DFT results

- Mg3SnTe4 (space group P4/mmm, No. 123): DFT (r2SCAN) minimum optical phonon frequency ω_min at the Γ point (imaginary modes negative) 40.71 cm^-1
- MgNa2S4Zr (space group P2/m, No. 10): DFT (r2SCAN) E_f -1.71 eV/atom
- Fr2Am3O6 (space group C2/m): hybrid DFT (HSE06) calculated direct band gap 0.43 eV
- WMn2Ge (space group P4/mmm), +2.25% biaxial strain in the (001) plane: DFT (PBEsol) (remark: doubtful: two programs disagree under PBEsol) refractive index at 589 nm 3.534, absorption index k at 589 nm 3.985
- AlN2O6P3 (space group C2, No. 5): the RPA on formation and cohesion (on r2SCAN's orbitals) RPA energy of formation ΔEf -1.99 eV/atom, cohesive energy E_coh from ACFDT-RPA 5.11 eV/atom
- Co6CuP4 (space group P-6m2): DFT (r2SCAN) Vzz at the Cu nucleus 1.34 ×10²¹ V/m², Cu-site field-gradient asymmetry parameter 0.00, size of the Cu NMR quadrupolar coupling CQ 7.14 MHz, highest nuclear quadrupole resonance frequency of copper 3.57 MHz
- glassy 69.5ZrO2–23.5TiO2–7Ta2O5 (mol%): r2SCAN+rVV10 (remark: a learned potential made the glass) specific heat capacity in the harmonic approximation at 500 K 0.540 J/g·K, specific heat capacity in the harmonic approximation at 600 K 0.559 J/g·K
- InN2Ti4Zn (space group P-6m2, No. 187), -3% strain along [1-100], no Poisson relaxation: hybrid DFT (HSE06) density of states within about 0.2 eV of the Fermi energy 0.352 states/eV per atom, strain energy per atom 11.94 meV atom⁻¹, σ (uniaxial, tension positive) -9.407 GPa
- Sc2NiAs (space group Amm2), -3% biaxial strain in the (001) plane: PET-OMat-S (machine-learned potential) minimum optical phonon frequency ω_min at the Γ point (imaginary modes negative) 127.7 cm^-1
- HIO4Zn (space group Cc, No. 9): r2SCAN+rVV10 distance to the convex hull 56 meV atom⁻¹, cohesion energy 3.26 eV/atom, D_calc 4.44 g/cc, formation energy E_f calculated with spin–orbit coupling (SOC) -0.845 eV/atom
- Al2O3 (space group Cm), neutral O vacancy (3-fold site), 30-atom cell, O-rich: PBEsol+D3(BJ) (remark: doubtful: it includes the strain energy of another functional's geometry) formation energy E_f 6.70 eV
- Cl4Na2Ti (space group Pbam, No. 55): r2SCAN+U RMS atomic displacement (Cl, a axis, 298 K) 0.129 Å, rms displacement of Cl along the b axis at 298 K 0.138 Å, u_rms of Cl along c at 298 K 0.128 Å